DFT results

| compound | symmetry | method | volume of the unit cell [Å³] | number of atoms in the cell | volume per atom [Å³] |
|---|---|---|---|---|---|
| Li2CdI4 | I-42m | HSE | 535.0 | 14 | 38.22 |